When IrFe2O6 in Pnnm is calculated with r2SCAN+U, the hull distance is 79 meV atom⁻¹, the mass per unit volume is 6.62 g cm⁻³ and the energy of formation including the spin-orbit interaction is -1.236 eV atom⁻¹.

We ran r2SCAN+rVV10 on Ba3As2 in P-3m1 and found that its hull distance is 25 meV atom⁻¹, its cohesion energy is 3.89 eV atom⁻¹ and its mass per unit volume is 4.98 g cm⁻³. Measurements on Ba3As2 (phase not stated) find a density of 4.1 g/cm³ (288 K).

We ran r2SCAN meta-GGA on Sr2PbZrO6 in P21/c and found that its hull distance is 0.0 meV atom⁻¹, its cohesion energy is 5.68 eV atom⁻¹, its mass per unit volume is 6.63 g cm⁻³ and its energy of formation including the spin-orbit interaction is -2.737 eV atom⁻¹.

When YLuO3 in Pnma is calculated with r2SCAN meta-GGA, the hull distance is 74 meV atom⁻¹, the cohesion energy is 7.19 eV atom⁻¹ and the mass per unit volume is 7.69 g cm⁻³.

We ran r2SCAN+rVV10 on RhTlK2Br6 in R-3 and found that its hull distance is 43 meV atom⁻¹, its cohesion energy is 3.06 eV atom⁻¹, its mass per unit volume is 4.50 g cm⁻³ and its energy of formation including the spin-orbit interaction is -1.150 eV atom⁻¹.

We ran r2SCAN meta-GGA on AlPtLaO6 in P312 and found that its hull distance is 130 meV atom⁻¹, its cohesion energy is 5.47 eV atom⁻¹, its mass per unit volume is 6.50 g cm⁻³ and its energy of formation including the spin-orbit interaction is -2.127 eV atom⁻¹.

When BeS in P-3m1 is calculated with r2SCAN+rVV10, the hull distance is 137 meV atom⁻¹, the cohesion energy is 4.58 eV atom⁻¹ and the mass per unit volume is 2.16 g cm⁻³. Measurements on BeS (F-43m) find a cohesive energy of 824 kJ/mol (heats of formation). Measurements on BeS (cubic, F-43m) find a density of 2.36 g/cm³ (298 K).

When Na3AsO3S in R3c is calculated with r2SCAN meta-GGA, the hull distance is 1 meV atom⁻¹, the cohesion energy is 3.84 eV atom⁻¹ and the mass per unit volume is 2.94 g cm⁻³.